Calculated properties

compound & space group & functional & DOS at EF with SOC [per eV per atom] \\
\hline
SnAu2Sr2 & C2/c & DFT (r2SCAN) & 0.24 \\